Crystal & Space group & System & Theory & Remark & Result \\
\hline
Ba4 Fe1 O8 Ru1 & Cmmm & - & r2SCAN+U and HSE06 & - & optical permittivity ε_opt 4.96; ionic dielectric constant ε_ion 23.6; index of refraction 2.23; Δn 0.098; reflectivity below the band gap 0.145; clamped-ion polarisability 29.4 Å³ per formula unit \\
Dy1 Se2 Tl1 & R-3m & Tl_Se & r2SCAN+rVV10 with HSE06 band edges & further charges may be stable & unpaired-electron count n_unp at a net charge of +3 0.00; unpaired-electron count n_unp at a net charge of +2 1; unpaired-electron count n_unp at a net charge of +1 2; unpaired-electron count n_unp at a net charge of 0 3; unpaired-electron count n_unp at a net charge of -1 2; unpaired-electron count n_unp at a net charge of -2 1 \\
Cl6 Cs1 Li1 Os1 & P312 & - & r2SCAN+rVV10 & - & average volume of cesium atoms by Bader partitioning 38.6 Å^3; average volume of lithium atoms by Bader partitioning 3.5 Å^3; average volume of osmium atoms by Bader partitioning 13.8 Å^3; average volume of chlorine atoms by Bader partitioning 30.4 Å^3 \\
Al3 Co1 Ge2 Y3 & P-62m & - & r2SCAN meta-GGA & - & E_form -0.77 eV per atom \\
SrPd2Al5 & Immm & - & r2SCAN meta-GGA & - & E_form -0.66 eV per atom \\
Li4FePtO6 & C2 & - & r2SCAN+U & - & EFG Vzz (Fe) 0.74 ×10²¹ V/m²; Fe quadrupolar asymmetry parameter ηQ 0.06 \\
K3 S8 Sc3 U1 & R-3m & - & r2SCAN+rVV10 & - & net magnetic moment μ 0.00 μB per atom \\
Pm-3n Nb3Sn(110) on Pnnm FeAs2(010) & - & - & r2SCAN+rVV10 with HSE06 band edges & this method failed a lab check: a barrier's change between two metals on one substrate & ΦBn 0.40 eV; ΦBp 0.93 eV \\
MnRh4Ge2 & R-3m & - & r2SCAN meta-GGA & - & density of states at the Fermi level 0.32 per eV per atom \\
Gd2Li2In & P4/mbm & - & MACE-MPA-0 (machine-learned potential) & - & lowest optical phonon frequency at Γ (imaginary shown as negative) 42.76 1/cm \\
Ti5Au & Cmmm & - & r2SCAN meta-GGA & - & orbital-resolved DOS at EF for Ti 3d (eV⁻¹ per Ti atom) 0.55; orbital-resolved DOS at EF for Au 5d (eV⁻¹ per Au atom) 0.070 \\
antiferroelectric KCN & - & - & DFT (PBEsol) & - & computed band-gap energy 5.00 eV \\
Cd2 Cl1 I5 Mn1 & Cm & uniaxial [100] strain of -3% & r2SCAN meta-GGA & - & computed band-gap energy 2.16 eV \\
Mn2 Na2 O3 & P4_32_12 & - & HSE06 hybrid DFT & - & max abs(m) in Mn atomic spheres 3.90 μ_B \\
Cu2 F2 Se1 Sr2 Te1 & P4mm & - & r2SCAN meta-GGA & - & number of 4p electrons per selenium atom in filled states 5.2; centre of gravity of the occupied Se 4p states with respect to the top of the valence band -3.68 eV; number of 2p electrons per fluorine atom in filled states 5.8; centre of gravity of the occupied F 2p states with respect to the top of the valence band -6.34 eV \\
C3H3InO6 & P6_3 & Zn_In, μi fixed by the host's decomposition phases & r2SCAN+rVV10 with HSE06 band edges & further charges may be stable & defect formation energy at the valence band maximum (q = 0) 2.31 eV; defect formation energy at the valence band maximum (q = -1) 4.55 eV \\
Ca2YSe3 & Immm & - & r2SCAN+rVV10 & - & real part of the dielectric constant at a wavelength of 633 nm 1.7; imaginary relative permittivity (2nk) at 633 nm 0.70 \\
Cu2 Ga1 In1 S4 & I-42m & - & HSE06 + SOC & - & relaxation-time-normalized electrical conductivity of the undoped crystal parallel to the a axis at 900 K 0.0010 ×10¹⁸ per Ω m s; undoped electrical conductivity over relaxation time along the c axis at 900 K 0.00095 ×10¹⁸ per Ω m s \\
Ga1 Mg3 Sr1 & P2_1/m & - & r2SCAN meta-GGA & - & ε2^inter(0.5 eV) 70; ε2^inter(0.75 eV) 51; ε2^inter(1 eV) 33; ε2^inter(1.25 eV) 23; ε2^inter(1.5 eV) 19; ε2^inter(2 eV) 27 \\
Bi3 Ni1 & Pnma & dilute Au dopant & r2SCAN+rVV10 & it replaces Bi & solution enthalpy at the solid solubility limit 0.23 eV; volume change ΔV -5.4 Å³ per solute atom \\
ordered Ta0.2Nb0.8C & Immm & - & r2SCAN meta-GGA & - & shear modulus 217 GPa; modulus of elasticity in tension 530 GPa; lateral contraction ratio ν 0.22; crystallographic density Dx 9.06 g cm⁻³; bulk modulus −V(∂P/∂V) 318 GPa; universal anisotropy index A^U 0.22 \\
C40H24CuN6O6 & P-1 & - & r2SCAN+rVV10 & - & bulk elastic modulus 17 GPa \\
BaAu6Sb4 & P-6 & - & r2SCAN meta-GGA & - & ε2^inter(3 eV) 14; ε2^inter(5 eV) 5.4 \\
Co1 Ni2 Pd1 Sc4 & R-3m & - & r2SCAN meta-GGA & - & log-log slope of magnetic moment versus volume 2.11; bulk modulus −V(∂P/∂V) 110 GPa \\
K1 O4 Rh2 & Pmmn & - & r2SCAN meta-GGA & - & E_form -1.19 eV per atom \\
C1 N1 & - & (010)-cut slab, around 11 angstroms thick, outermost carbon swapped out for silicon & N12 & - & vacuum work function 4.97 eV \\
Ac3 Al2 O9 V1 & P-3m1 & - & r2SCAN+U & - & Weiss temperature -9.3 K \\
La0.75Fe0.25Pd3 & Pm-3m & configurationally random alloy & r2SCAN meta-GGA & - & mixing enthalpy 36.5 meV atom⁻¹; regular solution parameter Ω 0.779 eV per shared site; total spin moment per atom 0.26 μB per atom; crystallographic density Dx 10.36 g cm⁻³; volume in excess of the Vegard's law prediction 0.6 % \\
Ir1 Mg1 Pt1 Sc1 & P4mm & - & TM & - & E_form -0.81 eV per atom \\
ordered FeGa0.25Al0.75 & P4/mmm & - & r2SCAN meta-GGA & - & crystallographic density Dx 6.07 g cm⁻³; E_hull (compound itself excluded from the hull) -5 meV atom⁻¹; atomization energy per atom 4.26 eV per atom; density of states at the Fermi level 0.22 per eV per atom \\
Er1 O14 P5 & C2/c & - & r2SCAN meta-GGA & - & electron effective mass at 3° from the c axis 0.60 m_e; electron mass transverse to that direction 0.53 m_e \\
Ag3 Rh1 Sc4 & P4/mmm & - & r2SCAN meta-GGA & - & average interband contribution to Im(ε) in the 800–2500 nm range 13 \\